* Dy2O3 (Ia-3), P on Dy's site, site 24d at 0.28 0 0.25, in the growth that favours it most: r²SCAN with HSE06 band edges (remark: further charges may be stable) formation energy ΔEf with the Fermi level at the center of the bandgap 1.64 eV